Calculated properties

1. tetragonal RuSiO5 (P4/nmm, tetragonal): r2SCAN+rVV10 net spin moment 0.00 μB/atom
2. (10-14) rhombohedral KGdS2 surface (R-3m, rhombohedral), terminated by S over KGd, from the bulk band edges: HSE06 E_vac − E_VBM 5.43 eV
3. monoclinic Na2PmDyTe4 (P2/m, monoclinic): r2SCAN+rVV10 closest Dy–Te contact distance 3.09 angstrom, closest Pm–Te contact distance 3.14 angstrom, closest Na–Te contact distance 3.19 angstrom
4. tetragonal Zn4SeS2Te (I-4, tetragonal), -1% biaxial strain in the (100) plane: r2SCAN min. optical phonon freq. at Γ (imag. as negative) 73.71 cm⁻¹, average ε∞ 6.348, static refractive index n(0) averaged over directions 2.519
5. BaCaN4 (C2): r2SCAN elastic stiffness C46 7.8 GPa
6. orthorhombic Pt5Cu (Cmmm, orthorhombic): r2SCAN CIE L* 89, CIELAB red-green coordinate a* 0.00, colour coordinate b* 4, metric chroma C*ab 4
7. tetragonal InF (P4/nmm, tetragonal), electrons in the conduction band: r2SCAN with spin–orbit coupling (remark: The undoped crystal's own electrons and holes change the coefficient by 10 μV/K or more up to 10²⁰ per cm³ at 300 K, up to 10²¹ at 600 K and up to 10²¹ at 900 K, and the second set's often at heavier doping and lower temperature too. Those values hang on the overlap, and on giving electrons and holes the same relaxation time. r2SCAN can close a real gap. HSE06 gives these bands no gap) maximum PF/τ at 300 K 1.0 ×10¹⁰ W/(m K² s), maximum PF/τ at 600 K 4.2 ×10¹⁰ W/(m K² s), maximum PF/τ at 900 K 10 ×10¹⁰ W/(m K² s)
8. tetragonal CoPd3 (P4/mmm, tetragonal): r2SCAN Fermi-level density of states 0.93 per eV per atom
9. orthorhombic Cu2CdSnTe2S2 (Fmm2, orthorhombic), vacant cadmium site (VCd), in the growth that favours it most: r2SCAN+rVV10 with HSE06 band edges formation energy (EF = Eg/2) 0.89 eV
10. orthorhombic ordered Sr0.5Ca0.5Au2 (Immm, orthorhombic): r2SCAN strontium 4d density of states at the Fermi energy per eV per strontium atom 0.30, calcium 3d density of states at the Fermi energy per eV per calcium atom 0.24, gold 5d density of states at the Fermi energy per eV per gold atom 0.044
11. rhombohedral Y2ZnTiO6 (R3, rhombohedral): r2SCAN u_rms,∥c(Y, 298 K) 0.080 angstrom, √⟨u_⊥c²⟩ of Y at 298 K 0.071 angstrom, u_rms,∥c(Zn, 298 K) 0.092 angstrom, √⟨u_⊥c²⟩ of Zn at 298 K 0.077 angstrom, u_rms,∥c(Ti, 298 K) 0.070 angstrom, √⟨u_⊥c²⟩ of Ti at 298 K 0.066 angstrom
12. monoclinic UTiBr6 (C2/m, monoclinic): r2SCAN+U+rVV10 net spin moment 0.00 μB/atom